DFT results

PBE run on TiNiSi-type NbOsSi finished: net moment = 0.00 μB per atom
PBE run on δ-Al3Ni2 (P-3m1) finished: volume = 13.9 Å³ per atom
r2SCAN run on orthorhombic Cs₂CrSe₂ (Ibam, orthorhombic) finished: energy of formation = -1.10 eV per atom
r2SCAN run on tetragonal LaPt₂Sn₂(201) surface (P4/nmm, tetragonal) finished: work function = 3.80 eV